formula  system  theory  remark  energy of cleavage [J/m2]
PuBr3-type neodymium bromide  ultrathin sheet, thickness 1 layer  r2SCAN+D3(BJ)  doubtful: the reference from which the result counts may be unsound  0.2